First-principles data

a-Ti0.9P0.1O2.05 on a GaN substrate by dielectric-dependent PBE0 (remark: a learned potential made the glass) => calculated insulator gap 5.111 eV
amorphous HfO2 on Si3Ge by dielectric-dependent PBE0 (remark: a learned potential made the glass; this method failed its lab check) => calculated insulator gap 6.232 eV
a-LuYO3 on a 4H-SiC substrate by dielectric-dependent PBE0 (remark: a learned potential made the glass) => calculated insulator gap 5.662 eV
amorphous Ta0.9Al0.1O2.4 on Ge by dielectric-dependent PBE0 (remark: a learned potential made the glass; this method failed its lab check) => calculated insulator gap 5.746 eV
a-Y0.8Ca0.2O1.4 on a GaN substrate by dielectric-dependent PBE0 (remark: a learned potential made the glass) => calculated insulator gap 5.509 eV
a-Al2Hf2O7 on an AlGaAs2 substrate by dielectric-dependent PBE0 (remark: a learned potential made the glass; this method failed its lab check) => calculated insulator gap 6.642 eV